r2SCAN+rVV10 and r2SCAN gives Cs2ThCl6 in P-3m1 a Frohlich constant for electrons of 25.5 and an effective longitudinal optical phonon frequency of 19 meV.

r2SCAN+rVV10 and r2SCAN gives BiSbTe$_3$ in P2$_1$/m, monoclinic a Frohlich constant for electrons of 0.449, an electron polaron binding energy of 6.4 meV, an electron polaron effective mass of 0.18 mₑ and an effective longitudinal optical phonon frequency of 14 meV.

r²SCAN gives Ba$_3$Ge$_4$O$_{14}$Sc$_2$ in C2, monoclinic a Frohlich constant for electrons of 2.52, an electron polaron binding energy of 135 meV, an electron polaron effective mass of 0.77 mₑ, a valence-band Fröhlich constant of 13.9 and an effective longitudinal optical phonon frequency of 52 meV.

r²SCAN predicts that Ag$_2$O$_6$TeZn$_2$ in C2/m, monoclinic has a Frohlich constant for electrons of 1.39, an electron polaron binding energy of 77 meV, an electron polaron effective mass of 0.58 mₑ, a valence-band Fröhlich constant of 2.79, a polaronic binding energy of a hole of 158 meV and a polaronic hole mass of 3.3 mₑ.

r2SCAN+rVV10 and r2SCAN gives Ba2OS in Pmn21 a Frohlich constant for electrons of 2.37, an electron polaron binding energy of 95 meV, an electron polaron effective mass of 0.83 mₑ, a valence-band Fröhlich constant of 3.51 and a polaronic binding energy of a hole of 144 meV.

r2SCAN+rVV10 and r2SCAN predicts that HSO$_3$F (fluorosulfuric acid) in P2$_1$2$_1$2$_1$, orthorhombic has a Frohlich constant for electrons of 2.31, an electron polaron binding energy of 157 meV, an electron polaron effective mass of 0.98 mₑ, a valence-band Fröhlich constant of 7.19 and an effective longitudinal optical phonon frequency of 66 meV.

r2SCAN+rVV10 and r2SCAN gives Cs$_4$Se$_9$Sn$_3$Sr in R3, rhombohedral a Frohlich constant for electrons of 1.78, an electron polaron binding energy of 29 meV, an electron polaron effective mass of 0.57 mₑ, a valence-band Fröhlich constant of 5.96 and an effective longitudinal optical phonon frequency of 16 meV.

r²SCAN gives Al$_2$Cu$_2$S$_3$Se in C2, monoclinic a Frohlich constant for electrons of 0.324, an electron polaron binding energy of 16 meV, an electron polaron effective mass of 0.28 mₑ, a valence-band Fröhlich constant of 0.639 and a polaronic binding energy of a hole of 33 meV.

r²SCAN gives AlO$_6$ScTe in P$\bar{3}$1c, trigonal a Frohlich constant for electrons of 2.76, an electron polaron binding energy of 233 meV, an electron polaron effective mass of 2.2 mₑ and an effective longitudinal optical phonon frequency of 81 meV.

r²SCAN gives As$_2$Ca$_2$Mg$_2$O in I4/mmm, tetragonal a Frohlich constant for electrons of 0.788, an electron polaron binding energy of 32 meV, an electron polaron effective mass of 0.29 mₑ, a valence-band Fröhlich constant of 1.12, a polaronic binding energy of a hole of 46 meV and an effective longitudinal optical phonon frequency of 40 meV.

r2SCAN+rVV10 and r2SCAN predicts that Al$_2$BiGaS$_6$ in C2/c, monoclinic has a Frohlich constant for electrons of 2.50, an electron polaron binding energy of 64 meV, an electron polaron effective mass of 1.3 mₑ, a valence-band Fröhlich constant of 3.86, a polaronic binding energy of a hole of 109 meV and an effective longitudinal optical phonon frequency of 26 meV.

r²SCAN gives NaYMgWO6 in P21 a Frohlich constant for electrons of 4.56, an electron polaron binding energy of 364 meV and an effective longitudinal optical phonon frequency of 75 meV.

r²SCAN gives InO$_8$P$_2$Y in I$\bar{4}$m2, tetragonal a Frohlich constant for electrons of 2.25, an electron polaron binding energy of 153 meV, an electron polaron effective mass of 0.84 mₑ, a valence-band Fröhlich constant of 5.70 and an effective longitudinal optical phonon frequency of 66 meV.

r²SCAN gives melilite-type strontium zinc silicate a Frohlich constant for electrons of 2.59, an electron polaron binding energy of 143 meV, an electron polaron effective mass of 0.76 mₑ, a valence-band Fröhlich constant of 6.35 and an effective longitudinal optical phonon frequency of 53 meV.

r²SCAN gives LaAlO3 in Imma a Frohlich constant for electrons of 2.17, an electron polaron binding energy of 156 meV, an electron polaron effective mass of 0.98 mₑ and an effective longitudinal optical phonon frequency of 70 meV.

r²SCAN predicts that B$_2$Ge$_2$O$_5$ in P1, triclinic has a Frohlich constant for electrons of 3.48, an electron polaron binding energy of 221 meV, an electron polaron effective mass of 3.3 mₑ and an effective longitudinal optical phonon frequency of 61 meV.